NH₄CuPO₄·H₂O (space group Pmn2₁) was studied in r2SCAN+U+rVV10, where its energy above hull equals 16 meV/atom and its density equals 2.79 g/cm³.
Within r2SCAN+rVV10, C₇H₇CeN₂O₈ (space group P1̄) is found to have an energy above hull of 148 meV/atom, a cohesive energy of 5.29 eV/atom and a density of 2.56 g/cm³.
YPSe₂S₂ (space group P1̄) was studied in r2SCAN+rVV10, where its energy above hull equals 13 meV/atom, its cohesive energy equals 4.34 eV/atom and its density equals 3.71 g/cm³.
Within r²SCAN, HgCdGeO₄ (space group Cmcm) is found to have an energy above hull of 13 meV/atom, a cohesive energy of 3.67 eV/atom, a density of 7.85 g/cm³ and a formation energy with spin-orbit coupling of -1.274 eV/atom.